{"compound": "AgZn6In", "space_group": "Pmm2, No. 25", "method": "r2SCAN", "shortest Zn–Zn bond length [Å]": 2.59, "NN Ag–Zn separation [Å]": 2.73, "NN Zn–In separation [Å]": 2.77}
{"compound": "LaHfNbN3", "space_group": "P21/m, No. 11", "method": "r2SCAN", "NN Nb–N separation [Å]": 2.15, "NN Hf–N separation [Å]": 2.25, "NN La–N separation [Å]": 2.48}
{"compound": "YbP2O6", "space_group": "Cc, No. 9", "method": "r2SCAN", "NN P–O separation [Å]": 1.48, "NN Yb–O separation [Å]": 2.32}
{"compound": "TaNbRh2Sn2", "space_group": "Pm, No. 6", "method": "r2SCAN", "NN Rh–Sn separation [Å]": 2.66, "NN Ta–Rh separation [Å]": 2.66, "NN Nb–Rh separation [Å]": 2.67}
{"compound": "La2PdCuZn4", "space_group": "Amm2, No. 38", "method": "r2SCAN", "NN Cu–Zn separation [Å]": 2.58, "NN Pd–Zn separation [Å]": 2.68, "NN La–Pd separation [Å]": 2.79, "NN La–Cu separation [Å]": 2.85}
{"compound": "B2 dysprosium antimonide", "method": "r2SCAN+rVV10", "NN Dy–Sb separation [Å]": 3.26}
{"compound": "LiCo(SeO4)2", "space_group": "C2/m, No. 12", "method": "r2SCAN+U", "NN Se–O separation [Å]": 1.60, "NN Co–O separation [Å]": 1.94, "NN Li–O separation [Å]": 1.98}
{"compound": "SrCd2CoF8", "space_group": "P2/m, No. 10", "method": "r2SCAN+U", "NN Co–F separation [Å]": 2.15, "NN Cd–F separation [Å]": 2.28, "NN Sr–F separation [Å]": 2.40}
{"compound": "Mg13Ag3", "space_group": "P-6m2", "method": "r2SCAN", "NN Mg–Ag separation [Å]": 2.97, "shortest Mg–Mg bond length [Å]": 2.99}
{"compound": "SrAg4As2", "space_group": "P42/mnm, No. 136", "method": "r2SCAN", "NN Ag–As separation [Å]": 2.68, "NN Sr–As separation [Å]": 3.27}
{"compound": "YBiSn2O7", "space_group": "Imma, No. 74", "method": "r2SCAN", "NN Sn–O separation [Å]": 2.05, "NN Y–O separation [Å]": 2.23, "NN Bi–O separation [Å]": 2.33}
{"compound": "Sr3GaIrO7", "space_group": "Cm, No. 8", "method": "r2SCAN", "NN Ir–O separation [Å]": 1.91, "NN Ga–O separation [Å]": 1.92, "NN Sr–O separation [Å]": 2.35}
{"compound": "Cu3SbS3", "space_group": "P212121", "method": "r2SCAN", "NN Cu–S separation [Å]": 2.23, "NN Sb–S separation [Å]": 2.48}
{"compound": "Cu2HgI3Br", "space_group": "Cm", "method": "r2SCAN+rVV10", "NN Cu–Br separation [Å]": 2.45, "NN Cu–I separation [Å]": 2.59, "NN Hg–Br separation [Å]": 2.76}
{"compound": "Ba2Ag5In4", "space_group": "Fmmm, No. 69", "method": "r2SCAN", "NN Ag–In separation [Å]": 2.83, "NN Ba–In separation [Å]": 3.52}
{"compound": "BaLa3Mn4O12", "space_group": "Im-3m, No. 229", "method": "r2SCAN+U", "NN Mn–O separation [Å]": 1.95, "NN La–O separation [Å]": 2.69, "NN Ba–O separation [Å]": 2.83}
{"compound": "YSc5", "space_group": "Cm", "method": "r2SCAN", "shortest Sc–Sc bond length [Å]": 3.23, "NN Y–Sc separation [Å]": 3.31}
{"compound": "Sr3CaGe2", "space_group": "Ibam", "method": "r2SCAN", "NN Ca–Ge separation [Å]": 3.04, "NN Sr–Ge separation [Å]": 3.10}
{"compound": "AlPS4", "space_group": "C2/m", "method": "r2SCAN+rVV10", "NN P–S separation [Å]": 2.03, "NN Al–S separation [Å]": 2.36}
{"compound": "Fr5PaSe5", "space_group": "C2/m, No. 12", "method": "r2SCAN+rVV10", "NN Pa–Se separation [Å]": 2.75, "NN Fr–Se separation [Å]": 3.39}
{"compound": "MoNiB", "space_group": "P21/m, No. 11", "method": "r2SCAN", "NN Ni–B separation [Å]": 2.10, "NN Mo–B separation [Å]": 2.31}
{"compound": "Sc3RhPd2", "space_group": "P4/mmm", "method": "r2SCAN", "NN Sc–Rh separation [Å]": 2.80, "NN Sc–Pd separation [Å]": 2.84}
{"compound": "Fr2LiSbBr6", "space_group": "Fm-3m, No. 225", "method": "r2SCAN+rVV10", "NN Li–Br separation [Å]": 2.73, "NN Sb–Br separation [Å]": 2.79, "NN Fr–Br separation [Å]": 3.91}
{"compound": "Ba3YSe4", "space_group": "Cmmm, No. 65", "method": "r2SCAN+rVV10", "NN Y–Se separation [Å]": 2.95, "NN Ba–Se separation [Å]": 3.19}